Calculated properties

compound & functional & K$_0$ [GPa] \\
\hline
rock-salt ScP & r²SCAN & 102 \\